First-principles data

Bi2O3–TeO2 glass (5.3 mol% Bi2O3, 94.7 mol% TeO2) / r2SCAN+rVV10 (remark: a learned potential made the glass) / mass per unit volume 5.874 g cm⁻³ / Young's modulus 47.379 GPa / mean number of nearest neighbours around a cation 4.276 / average bond length d_avg 2.033 angstrom / formation energy relative to the pure elements -1.116 eV per atom
InSe in Cm / evGW@r2SCAN / calculated band gap 1.42 eV; vs experiment: InSe (hexagonal): band gap = 1.32 eV (30 K)
amorphous Hf53Ba35Zr12 oxide / r2SCAN+rVV10 (remark: a learned potential made the glass) / minimum thermal conductivity at 300 K (Cahill-Pohl model) 0.67 W/m-K / Cahill–Pohl κ_min in the high-temperature limit 0.71 W/m-K / longitudinal speed of sound 3.94 km/s / shear wave velocity 2.04 km/s
Zn7Al in Fm-3m, #225, Hg substituting for Al, 1 in every 4 substituted / LDA (remark: doubtful: it includes the strain energy of another functional's geometry) / substitution energy 0.65 eV
Ba2Gd2Si4O13 in C2/c, #15 / r²SCAN / electric field gradient Vzz at Ba 11.1 ×10²¹ V/m² / EFG asymmetry parameter η at the Ba site 0.57 / unsigned quadrupole coupling constant (QCC) of Ba 63.1 MHz / highest NQR transition frequency for Ba 33.2 MHz / electric field gradient Vzz at Gd 9.08 ×10²¹ V/m² / EFG asymmetry parameter η at the Gd site 0.80
TiIrAu in Cmcm / r²SCAN / ⟨q_Bader⟩(Ti) 1.56 e / ⟨q_Bader⟩(Ir) -1.16 e / ⟨q_Bader⟩(Au) -0.40 e
ordered Sn0.5Ge0.5Bi2Te4 in C2/m, #12 / B1WC / calculated lowest direct band-gap energy E_dir 1.052 eV
LaRu2Zn2B in P4/mmm, #123 / r²SCAN / wavelength of the reflectance dip 720 nm / R at the reflectance dip 43 %